Calculated properties

With optB86b-vdW, we obtain for lithium aluminide (LiAl) in Fd-3m, No. 227 (in the unit cell of LiZn) an electronic DOS in a window of about ±0.2 eV centered on the Fermi energy of 0.154 states/eV per atom, a Fermi-surface average of vF of 5.127 10⁵ m/s, a shear modulus (VRH average) of 45.65 GPa, an isotropic Young's modulus in the Voigt–Reuss–Hill (VRH) scheme of 113.4 GPa, a single-crystal elastic constant C11 of 102.9 GPa and a single-crystal elastic constant C12 of 58.57 GPa.
Calculations on In3 Pd2 in P-3m1, No. 164 with WC yield an electronic DOS in a window of about ±0.2 eV centered on the Fermi energy of 0.288 states/eV per atom.
Calculations on the (100) surface of orthorhombic PtSi in Pnma (11.2 Å film) with optB86b-vdW yield an electronic DOS in a window of about ±0.2 eV centered on the Fermi energy of 0.284 states/eV per atom.
With PW91, we obtain for Fe1 O3 Ti1 in Cmcm, No. 63 an electronic DOS in a window of about ±0.2 eV centered on the Fermi energy of 0.401 states/eV per atom, a spin polarisation in the vicinity of the Fermi level of -99.68 % and a maximum local spin moment of 3.607 μ_B. In the lab, Fe1 O3 Ti1 (R-3) shows an ordered moment of 4 μB (for Fe, approximate, neutron diffraction).
With LDA, we obtain for Li1 Mg7 in P-6m2, No. 187 an electronic DOS in a window of about ±0.2 eV centered on the Fermi energy of 0.374 states/eV per atom.
Calculations on body-centered tetragonal indium with r2SCAN yield an electronic DOS in a window of about ±0.2 eV centered on the Fermi energy of 0.423 states/eV per atom and a Fermi-surface average of vF of 15.75 10⁵ m/s.
Calculations on Cu2 Ga1 Sc1 in Fm-3m, No. 225 (in the unit cell of ScNi2Ga) with SCAN yield an electronic DOS in a window of about ±0.2 eV centered on the Fermi energy of 0.298 states/eV per atom and a Fermi-surface average of vF of 6.517 10⁵ m/s.
With PBEsol, we obtain for CsCl-type LiAg in Pm-3m, No. 221 (under biaxial strain of +2% in the (110) plane, other dimensions fixed) an electronic DOS in a window of about ±0.2 eV centered on the Fermi energy of 0.294 states/eV per atom, a Fermi-surface average of vF of 10.12 10⁵ m/s, a polarization-averaged intraband plasma energy of 7.501 eV, a direction-averaged resistivity scaling figure of merit (ρ0λ) of 9.749 10⁻¹⁶ Ω m², a strain energy of 3.890 meV per atom and a mean biaxial stress (tension positive) of 1.953 GPa.
With r2SCAN, we obtain for C2 Mo1 Nb1 Ta1 in R3m, No. 160 (in the unit cell of ZrNbMoC2) an electronic DOS in a window of about ±0.2 eV centered on the Fermi energy of 0.560 states/eV per atom, a polarization-averaged intraband plasma energy of 5.555 eV, an intraband plasma frequency ωp (E ∥ ab) of 5.277 eV, a c-axis Drude plasma frequency of 6.072 eV, a direction-averaged resistivity scaling figure of merit (ρ0λ) of 8.829 10⁻¹⁶ Ω m² and a ρ0λ within the basal plane of 9.611 10⁻¹⁶ Ω m².
With r2SCAN, we obtain for Zr2Si in I4/mcm an electronic DOS in a window of about ±0.2 eV centered on the Fermi energy of 0.439 states/eV per atom, a polarization-averaged intraband plasma energy of 3.545 eV, an intraband plasma frequency ωp (E ∥ ab) of 2.808 eV, a c-axis Drude plasma frequency of 4.682 eV, a direction-averaged resistivity scaling figure of merit (ρ0λ) of 19.38 10⁻¹⁶ Ω m² and a ρ0λ within the basal plane of 27.93 10⁻¹⁶ Ω m².
Calculations on B2 MgY (uniaxial [110] strain of +2.4%) with AM05 yield an electronic DOS in a window of about ±0.2 eV centered on the Fermi energy of 1.240 states/eV per atom, a Fermi-surface average of vF of 2.886 10⁵ m/s, a polarization-averaged intraband plasma energy of 3.828 eV, a direction-averaged resistivity scaling figure of merit (ρ0λ) of 11.35 10⁻¹⁶ Ω m², a strain energy of 2.713 meV per atom and an axial stress under uniaxial loading (tensile positive) of 1.437 GPa.
Calculations on C4 Hf1 Nb1 Ta2 in Cmmm, No. 65 (uniaxial [100] strain of -3%) with LDA yield an electronic DOS in a window of about ±0.2 eV centered on the Fermi energy of 0.321 states/eV per atom.